{"compound": "γ-MoC(21-30) surface", "method": "DFT-r2SCAN", "surface formation energy [J/m²]": 3.6}
{"compound": "TbO(OH)", "space_group": "P21/m", "system": "(10-1) surface, ending in H over O", "method": "DFT-r2SCAN", "surface formation energy [J/m²]": 0.8}
{"compound": "CaAuAs", "space_group": "P63mc", "system": "(11-20) surface, 11.0 Å film", "method": "HISS", "remark": "doubtful: it includes the strain energy of another functional's geometry", "surface formation energy [J/m²]": 0.6}
{"compound": "TlCu2Te3(13-3) surface", "space_group": "Cc", "method": "r2SCAN+rVV10", "surface formation energy [J/m²]": 0.5}
{"compound": "LuCr4Si2(130) surface", "space_group": "Pnnm", "method": "DFT-r2SCAN", "surface formation energy [J/m²]": 1.8}
{"compound": "RbBC8(20-21) surface", "space_group": "P-62m", "method": "r2SCAN+rVV10", "surface formation energy [J/m²]": 1.9}
{"compound": "Pt3In8Ga(111) surface", "space_group": "Pm-3m", "system": "11.1 Å film", "method": "MS-PBEl", "remark": "doubtful: it includes the strain energy of another functional's geometry", "surface formation energy [J/m²]": 0.7}
{"compound": "MgTe(10-13) surface", "space_group": "P6422", "method": "r2SCAN+rVV10", "remark": "perhaps lowered by a distortion", "surface formation energy [J/m²]": 0.5}
{"compound": "DyFeO3", "space_group": "Pnma", "system": "(100) surface, ending in 2 O over Dy", "method": "r2SCAN+U", "surface formation energy [J/m²]": 1.4}
{"compound": "Ga5Al3GeO14(01-2) surface", "space_group": "P1", "method": "DFT-r2SCAN", "surface formation energy [J/m²]": 1.4}
{"compound": "MgLaNiAl(110) surface", "space_group": "Cmc21", "system": "4.0 Å film", "method": "HISS+SOC", "remark": "doubtful: it includes the strain energy of another functional's geometry", "surface formation energy [J/m²]": 1.1}
{"compound": "GeTe(0001) surface", "space_group": "R-3m", "method": "r2SCAN+rVV10", "surface formation energy [J/m²]": 0.1}
{"compound": "Pt8In2As(101) surface", "space_group": "P4/mmm", "system": "terminated by half a plane of Pt over Pt and Pt", "method": "DFT-r2SCAN", "surface formation energy [J/m²]": 1.7}
{"compound": "CuAlSnS4(001) surface", "space_group": "Imma", "method": "DFT-r2SCAN", "surface formation energy [J/m²]": 0.5}
{"compound": "Au8AgIn2(001) surface", "space_group": "Immm", "system": "11.8 Å film", "method": "DFT-r2SCAN", "surface formation energy [J/m²]": 0.9}
{"compound": "NaBeP(100) surface", "space_group": "P4/nmm", "system": "13.1 Å film", "method": "DFT-HSE06", "surface formation energy [J/m²]": 0.6}
{"compound": "CaPbF4(201) surface", "space_group": "P4/mmm", "method": "DFT-r2SCAN", "surface formation energy [J/m²]": 0.4}
{"compound": "CuHg2InS4", "space_group": "Pmn21", "system": "(010) surface", "method": "DFT-r2SCAN", "surface formation energy [J/m²]": 0.2}
{"compound": "InAl4N5(102) surface", "space_group": "P21", "method": "r2SCAN+rVV10", "surface formation energy [J/m²]": 2.3}
{"compound": "Ag4Cu3Al(11-20) surface", "space_group": "R3m", "system": "7.0 Å film", "method": "SevenNet-0 (machine-learned potential)", "surface formation energy [J/m²]": 0.9}
{"compound": "LiPd2Be15", "space_group": "P3m1", "system": "(10-10) surface", "method": "DFT-r2SCAN", "surface formation energy [J/m²]": 2.1}
{"compound": "Sc2S3(0001) surface", "space_group": "R-3", "system": "terminated by half a plane of Sc over 3 S", "method": "DFT-r2SCAN", "surface formation energy [J/m²]": 0.8}
{"compound": "K3Nb(O2)4(101) surface", "space_group": "I-42m", "method": "DFT-r2SCAN", "remark": "may be polar", "surface formation energy [J/m²]": 0.6}
{"compound": "Ba3WN4(010) surface", "space_group": "Pbca", "method": "DFT-r2SCAN", "surface formation energy [J/m²]": 0.7}
{"compound": "YbZnPb(10-10) surface", "space_group": "P63mc", "system": "16.3 Å film", "method": "DFT (LDA)", "remark": "doubtful: it includes the strain energy of another functional's geometry", "surface formation energy [J/m²]": 1.3}
{"compound": "Sm2Ga2Te(0001) surface", "space_group": "R-3m", "method": "r2SCAN+rVV10", "surface formation energy [J/m²]": 1.2}
{"compound": "Ba2Ta5O9", "space_group": "P4/mmm", "system": "(101) surface", "method": "DFT-r2SCAN", "surface formation energy [J/m²]": 1.6}
{"compound": "Zr2RhPt7", "space_group": "Cmmm", "system": "(151) surface", "method": "DFT-r2SCAN", "surface formation energy [J/m²]": 1.9}
{"compound": "Ti6BP2(10-10) surface", "space_group": "P-62m", "system": "11.3 Å film", "method": "DFT-r2SCAN", "surface formation energy [J/m²]": 2.4}
{"compound": "Sr2CuGa3(102) surface", "space_group": "Fmmm", "method": "DFT-r2SCAN", "surface formation energy [J/m²]": 0.7}
{"compound": "Ti8GaC4(001) surface", "space_group": "I4/m", "system": "terminated by Ti8GaC4 over Ti8GaC4", "method": "DFT-r2SCAN", "surface formation energy [J/m²]": 2.8}
{"compound": "RuPt2Al4", "space_group": "R-3m", "system": "(10-11) surface, 10.8 Å film", "method": "PET-MAD-S 1.6 (machine-learned potential)", "surface formation energy [J/m²]": 1.9}